Simulation summary

## a-La2O3, O_i center
HSE06 results
remark: this method missed its lab check; a learned potential made the glass
std. dev. over sites, vertical level vs. VBM, +1 → 0: 0.38 eV
std. dev. over sites, vertical level vs. VBM, -1 → -2: 0.26 eV

## a-Al2MgO4, V_O center
HSE06 results
remark: this method missed its lab check; a learned potential made the glass
std. dev. over sites, vertical level vs. VBM, +1 → +2: 0.51 eV
std. dev. over sites, vertical level vs. VBM, +1 → 0: 0.27 eV
std. dev. over sites, vertical level vs. VBM, 0 → +1: 0.40 eV
std. dev. over sites, vertical level vs. VBM, -1 → 0: 0.69 eV
std. dev. over sites, vertical level vs. VBM, -2 → -1: 0.76 eV

## amorphous ZrSiO4, interstitial Cl
HSE06 results
remark: this method missed its lab check; a learned potential made the glass; only 3 of 6 sites gave a value
std. dev. over sites, vertical level vs. VBM, +1 → 0: 0.10 eV
std. dev. over sites, vertical level vs. VBM, -1 → 0: 0.17 eV

## a-SiO2, P_Si center
HSE06 results
remark: this method missed its lab check; a learned potential made the glass; HSE06 spreads holes too much in silica; often inside a band
std. dev. over sites, vertical level vs. VBM, 0 → -1: 0.19 eV

## a-AlN, Te_Al center
HSE06 results
remark: this method missed its lab check in oxides; a learned potential made the glass; often inside a band
std. dev. over sites, vertical level vs. VBM, +2 → +3: 0.25 eV
std. dev. over sites, vertical level vs. VBM, +1 → 0: 0.33 eV

## a-Al2SiO5, As_Al center
HSE06 results
remark: this method missed its lab check; a learned potential made the glass; HSE06 spreads holes too much in silica
std. dev. over sites, vertical level vs. VBM, +2 → +1: 0.44 eV
std. dev. over sites, vertical level vs. VBM, +1 → 0: 0.81 eV
std. dev. over sites, vertical level vs. VBM, 0 → +1: 0.46 eV
std. dev. over sites, vertical level vs. VBM, -1 → 0: 0.45 eV

## a-La2Si2O7, P_Si center
HSE06 results
remark: this method missed its lab check; a learned potential made the glass; only 2 of 6 sites gave a value
std. dev. over sites, vertical level vs. VBM, 0 → +1: 1.00 eV
std. dev. over sites, vertical level vs. VBM, 0 → -1: 0.48 eV

## a-HfO2, Co_i center
HSE06 results
remark: this method missed its lab check; a learned potential made the glass; often inside a band
std. dev. over sites, vertical level vs. VBM, +2 → +3: 0.22 eV

## a-TeO2, F_i center
HSE06 results
remark: this method missed its lab check; a learned potential made the glass
std. dev. over sites, vertical level vs. VBM, 0 → -1: 0.29 eV